At the r2SCAN+U level, MgV3Si2O8 in Cmcm shows a cell volume V (Z = 8) of 1103 Å³.
At the PBEsol level, La6As3BiSb2 in C2/m shows a cell volume V (Z = 2) of 752.9 Å³.
According to PET-OMat-S+D3(BJ) (machine-learned potential), Al2SbAs in P-4m2 has a cell volume V of 103.4 Å³, a number of formula units Z of 1 and a volume per atom of 25.84 Å³.
According to PBE, La2IrSi in P-3m1 has a cell volume V of 104.8 Å³, a number of formula units Z of 1 and a volume per atom of 26.21 Å³.
According to r²SCAN, YAl2Ge in P4/mmm has a cell volume V of 77.60 Å³ and a number of formula units Z of 1.
According to r²SCAN, CO2 in P6_422 has a cell volume V (Z = 3) of 72.67 Å³.
At the PBEsol level, Ru2B3 in P6_3/mmc shows a cell volume V of 92.35 Å³ and a number of formula units Z of 2.
According to PBEsol, ScHf3Be4Ge4 in P-3m1 has a cell volume V (12 atoms) of 174.6 Å³.
According to SevenNet-0 (machine-learned potential), TaNb3V2C6 in C2/m has a cell volume V (24 atoms) of 255.5 Å³ and a volume per atom of 10.65 Å³.
At the r²SCAN level, MgAu3Sn in Pmmn shows a cell volume V (Z = 2) of 199.7 Å³.
At the PET-OMat-S (machine-learned potential) level, TlSbSn2O6 in Amm2 shows a cell volume V (20 atoms) of 287.6 Å³.
According to r²SCAN, CaNiSn in P213 has a cell volume V of 283.8 Å³ and a number of formula units Z of 4.
At the PBE level, ScReB2 in Pnma shows a cell volume V of 184.6 Å³, a number of formula units Z of 4 and a volume per atom of 11.54 Å³.
According to r²SCAN, Sr2InReO6 in P2_1/c has a cell volume V of 264.0 Å³ and a number of atoms in the cell of 20.
At the MACE-MPA-0 (machine-learned potential) level, FeMoPAs in P3m1 shows a cell volume V (Z = 1) of 55.71 Å³ and a volume per atom of 13.93 Å³.
At the PET-OMAD-S+D3(BJ) (machine-learned potential) level, Sc3GaSb4Se4Te8 in Pm shows a cell volume V of 524.7 Å³ and a number of atoms in the cell of 20.
At the PBEsol level, AuCuGa4 in Pmn21 shows a cell volume V (Z = 2) of 196.2 Å³.
At the r2SCAN+rVV10 level, Sn2TeS in P2_1/m shows a cell volume V of 229.4 Å³ and a number of formula units Z of 2.
According to r²SCAN, NaLaIn2I6 in R3 has a cell volume V (hexagonal axes) of 1363 Å³, a number of atoms in the cell of 30 and a volume per atom of 45.43 Å³.
At the r²SCAN level, Rb2NaLuF6 in Fm-3m shows a cell volume V of 671.6 Å³ and a number of formula units Z of 4.
According to PET-OMAD-S (machine-learned potential), Sr2Sn2SeS3 in Cm has a cell volume V (16 atoms) of 421.4 Å³.
At the r2SCAN+rVV10 level, CsIn2Br3 in Pmc2_1 shows a cell volume V (Z = 2) of 433.6 Å³.
At the PBE level, Ge5B2O7Te6 in P1 shows a cell volume V (Z = 1) of 786.4 Å³.
At the revPBE level, BaCa2Ti3O9 in Cmmm shows a cell volume V (30 atoms) of 371.5 Å³.